Calculated properties

Calculations on GaAlIn4As4Sb2 (No. 1) with MACE-MPA-0 (machine-learned potential) yield a lowest zone-center optical phonon frequency (negative if imaginary) of 41.27 cm^-1.